Simulation summary

According to PET-MAD-S 1.6 (machine-learned potential), LiBa2AgP2 [P-6m2] has a volume of the conventional unit cell (6 atoms) of 154.6 Å³.

At the PBEsol level, Cs2NbBr2I4 [C2/m] shows a volume of the conventional unit cell of 695.2 Å³ and a number of atoms in the cell of 18.

At the PBEsol level, FeB-type TiSi [Pnma] shows a volume of the conventional unit cell (Z = 4) of 116.0 Å³.

At the HISS level, HgMg5S4Te2 [R3] shows a volume of the conventional unit cell (hexagonal axes, 36 atoms) of 944.0 Å³.

According to r²SCAN, LaTi4Pd2 [P42/mnm] has a volume of the conventional unit cell of 279.3 Å³ and a number of formula units Z of 2.

According to PBEsol, ordered Ge0.75Si0.25 [R3m] has a volume of the conventional unit cell (hexagonal axes, 12 atoms) of 266.2 Å³ and a volume per atom of 22.18 Å³.

According to MACE-MPA-0 (machine-learned potential), Mg2Hg2SeTe3 [P3m1] has a volume of the conventional unit cell of 275.4 Å³ and a number of formula units Z of 1.

At the r²SCAN level, AcAgPb [P63mc] shows a volume of the conventional unit cell of 180.5 Å³ and a number of atoms in the cell of 6.

At the r²SCAN level, GdO(OH) [P212121] shows a volume of the conventional unit cell of 180.0 Å³ and a number of formula units Z of 4.

At the MACE-MPA-0 (machine-learned potential) level, Nb3WSi8 [Immm] shows a volume of the conventional unit cell of 343.0 Å³ and a number of atoms in the cell of 24.

At the PBEsol level, NpN [P63/mmc] shows a volume of the conventional unit cell (Z = 2) of 56.05 Å³ and a volume per atom of 14.01 Å³.

According to MACE-MPA-0+D3(BJ) (machine-learned potential), WGe2SiO8 [P3m1] has a volume of the conventional unit cell of 263.8 Å³, a number of formula units Z of 1 and a volume per atom of 21.99 Å³.

According to PBEsol, TiTaRu2 [P4/mmm] has a volume of the conventional unit cell of 59.09 Å³ and a number of formula units Z of 1.

According to PET-OMAD-S (machine-learned potential), AuCuGe2 [P-3m1] has a volume of the conventional unit cell of 67.64 Å³ and a number of atoms in the cell of 4.

According to PBE, corundum-type In2O3 [R-3c] has a volume of the conventional unit cell (hexagonal axes, 30 atoms) of 398.3 Å³.

At the MACE-MPA-0 (machine-learned potential) level, Hg4CdSe4Te [Imm2] shows a volume of the conventional unit cell (20 atoms) of 643.1 Å³.

According to r²SCAN, Ti8Si [C2/m] has a volume of the conventional unit cell (18 atoms) of 300.4 Å³.

According to PBE, TaGe [I-4m2] has a volume of the conventional unit cell (4 atoms) of 72.81 Å³.

According to LDA, ordered Cd0.4Zn0.6Te [I-4m2] has a volume of the conventional unit cell (20 atoms) of 579.5 Å³.

According to r²SCAN, Pt [Fm-3m] has a volume of the conventional unit cell (4 atoms) of 61.33 Å³.

According to PET-OMAD-S (machine-learned potential), ordered Mg0.5Zn0.5Se [R3m] has a volume of the conventional unit cell (hexagonal axes, 12 atoms) of 290.7 Å³.

At the PBEsol level, AsSb [R3m] shows a volume of the conventional unit cell (hexagonal axes, 6 atoms) of 150.3 Å³ and a volume per atom of 25.04 Å³.

At the PBEsol level, Ca2NiSi3 [P-62m] shows a volume of the conventional unit cell (18 atoms) of 341.3 Å³.

At the r²SCAN level, Cd3SeS2 [Imm2] shows a volume of the conventional unit cell of 317.8 Å³, a number of formula units Z of 2 and a volume per atom of 26.48 Å³.

According to r²SCAN, RuNi2Al2Ge [I4/mmm] has a volume of the conventional unit cell (Z = 4) of 296.5 Å³.

According to r2SCAN+rVV10, BaBi2O4 [C2/m] has a volume of the conventional unit cell (Z = 4) of 527.2 Å³.

At the AM05 level, PtAg [P-6m2] shows a volume of the conventional unit cell (Z = 1) of 31.33 Å³.

According to r²SCAN, Ti2Co3RhIn2 [P-4m2] has a volume of the conventional unit cell (Z = 1) of 116.1 Å³ and a volume per atom of 14.51 Å³.

According to Stillinger-Weber (force field), ordered ZnS0.5Te0.5 [I-42d] has a volume of the conventional unit cell (16 atoms) of 386.8 Å³.

According to r²SCAN, ThSi [Cmcm] has a volume of the conventional unit cell of 195.5 Å³ and a number of atoms in the cell of 8.

At the r²SCAN level, NiV3S6 [C2/c] shows a volume of the conventional unit cell of 667.2 Å³ and a number of atoms in the cell of 40.

At the HSE06 level, ZnGe3AsF [Imma] shows a volume of the conventional unit cell of 498.0 Å³, a number of formula units Z of 4 and a volume per atom of 20.75 Å³.